- La$_{2}$TeI$_{2}$ (R-3m): r2SCAN+rVV10 occupied Te 5p band center relative to the Fermi level -4.19 eV, electron occupation of the 5p subshell per iodine atom 5.2, occupied I 5p band center relative to the Fermi level -4.35 eV
- Cu$_{2}$InSnS$_{4}$ (I-42m): r²SCAN occupied Sn 5s band center relative to the Fermi level -6.85 eV, electron occupation of the 5p subshell per tin atom 1.7, electron occupation of the 3p subshell per sulfur atom 4.7, occupied S 3p band center relative to the Fermi level -4.48 eV